crystal & symmetry & case & theory & ΔE_H* (MLFF energy and relaxation, not DFT-relaxed) [eV] & MLIP adsorption energy of CO at the MLIP-relaxed geometry, without DFT relaxation [eV] & MLIP adsorption energy of H relative to that of CO (MLIP-relaxed structure, no DFT relaxation) [eV] \\
\hline
NiHf₂Ge₂PS & P4/nmm, No. 129 & (0 0 1) face & learned potential, on a structure that it relaxed and DFT didn't & 1.01 & -0.52 & 1.53 \\